{"formula": "rhombohedral Ru3Ta5", "sg": "R-3m", "xc": "r2SCAN", "formation energy [eV/atom]": -0.35}
{"formula": "hexagonal vanadium monosulfide (VS)", "sg": "P63/mmc", "xc": "r2SCAN", "formation energy [eV/atom]": -1.32, "experiment": "formation enthalpy = -188 kJ/mol, or -0.974 eV/atom (B8, 298 K)"}
{"formula": "hexagonal BiBa2Na2Sb", "sg": "P-6m2", "xc": "r2SCAN+rVV10", "formation energy [eV/atom]": -0.98}
{"formula": "monoclinic ordered Mo0.5W0.5FeAs2", "sg": "Pm", "xc": "r2SCAN", "formation energy [eV/atom]": -0.10}
{"formula": "Sr2CdSiF2", "sg": "P63/mmc", "xc": "r2SCAN", "formation energy [eV/atom]": -2.24}
{"formula": "hexagonal AlMnSm3S7", "sg": "P63", "xc": "r2SCAN", "formation energy [eV/atom]": -1.97}
{"formula": "tetragonal VBaO2H", "sg": "P4/mmm", "xc": "SOGGA", "formation energy [eV/atom]": -2.00}
{"formula": "rhombohedral ordered Ge0.8Sn0.2S0.8Te0.2", "sg": "R3m", "xc": "PBEsol", "formation energy [eV/atom]": -0.25}